With r2SCAN, we obtain for NbFe2 [Fd-3m] a magnetisation of 1.26 T and a spin polarisation at Fermi level of 47 %. With r²SCAN+U, we obtain for Cu1 O6 Pd1 Pu1 [P-1, No. 2] a magnetisation of 0.22 T. Calculations on orthorhombic europium(III) fluoride with r2SCAN yield a magnetisation of 1.37 T. Calculations on Ag2 Ni1 O4 Rh1 [P2/m, No. 10] with r²SCAN+U yield a magnetisation of 0.12 T and a spin polarisation at Fermi level of 100 %. Calculations on Ba1 Cu1 O6 Se2 [Pmn2₁, No. 31] with r²SCAN+U yield a magnetisation of 0.074 T. Calculations on CaScCr2O8 [I-4m2] with r²SCAN+U yield a magnetisation of 0.078 T and a spin polarisation at Fermi level of 100 %. With r2SCAN, we obtain for CaYRu4 [F-43m] a magnetisation of 0.36 T and a spin polarisation at Fermi level of -10 %. Calculations on Co2 Ni5 [C2/c, No. 15] with r2SCAN yield a magnetisation of 1.17 T and a spin polarisation at Fermi level of -74 %.